Br4In2NaRb (space group P2/m), on the lattice of KNaIn2Br4 by r2SCAN => average high-frequency dielectric constant 3.751, zero-frequency electronic refractive index (directional average) 1.937
AgGaSnO4 (space group I-4) by PBEsol (remark: doubtful) => average high-frequency dielectric constant 4.668, zero-frequency electronic refractive index (directional average) 2.161
GeO4Sr2 (space group I4/mmm) by PBEsol => average high-frequency dielectric constant 4.101, zero-frequency electronic refractive index (directional average) 2.025, birefringence Δn (n_e − n_o) -0.005
NaCl (space group P42/mnm) by PBEsol => average high-frequency dielectric constant 2.065, zero-frequency electronic refractive index (directional average) 1.437, birefringence Δn (n_e − n_o) -0.001 [experiment: NaCl (Fm-3m): electronic permittivity = 2.25 (table mostly at 300 K), refractive index = 1.5 (at 2500 nm)]
CuO6Sc3 (space group P-1), +3% biaxial strain in the (010) plane by r2SCAN (remark: doubtful) => average high-frequency dielectric constant 6.065, zero-frequency electronic refractive index (directional average) 2.463
InBr (space group Fm-3m) by PBEsol (remark: doubtful) => average high-frequency dielectric constant 7.325, zero-frequency electronic refractive index (directional average) 2.707 [experiment: InBr (Cmcm): electronic permittivity = 6.5]
Ag2MgSe4Ti (space group I-4) by r2SCAN+D3(BJ)-ATM => average high-frequency dielectric constant 7.320, zero-frequency electronic refractive index (directional average) 2.705
SrAgSCl (space group P4/nmm), -1.2% uniaxial strain along [001] by AK13 => average high-frequency dielectric constant 4.427, zero-frequency electronic refractive index (directional average) 2.104
Mg2S3SeSr2 (space group Pmm2) by PBEsol => average high-frequency dielectric constant 5.252, zero-frequency electronic refractive index (directional average) 2.292
Br4GeK2 (space group C2/m), -1% biaxial strain in the (001) plane by r2SCAN+D3(BJ) => average high-frequency dielectric constant 3.768, zero-frequency electronic refractive index (directional average) 1.941
Al2O6ScY (space group R-3) by r2SCAN => average high-frequency dielectric constant 3.501, zero-frequency electronic refractive index (directional average) 1.871, birefringence Δn (n_e − n_o) 0.015
LuO6Sc3 (space group R3) by r2SCAN => average high-frequency dielectric constant 4.299, zero-frequency electronic refractive index (directional average) 2.073, birefringence Δn (n_e − n_o) -0.069
Pb2S2Se3Zn3 (space group Imm2) by r2SCAN (remark: doubtful) => average high-frequency dielectric constant 7.434, zero-frequency electronic refractive index (directional average) 2.727
K2HfWO6 (space group Fm-3m) by PBEsol => average high-frequency dielectric constant 5.347, κ_l,avg (300 K) 11.04 W/(m K), directionally averaged lattice thermal conductivity at room temperature without isotope scattering 11.15 W/(m K), zero-frequency electronic refractive index (directional average) 2.312, birefringence Δn (n_e − n_o) 0.000
Br2I4NaRb2Rh (space group C2/m), at 2 GPa by r2SCAN => average high-frequency dielectric constant 4.446, zero-frequency electronic refractive index (directional average) 2.109
Br4Cl2GeRb2 (space group C2/m) by r2SCAN (remark: doubtful) => average high-frequency dielectric constant 3.165, zero-frequency electronic refractive index (directional average) 1.779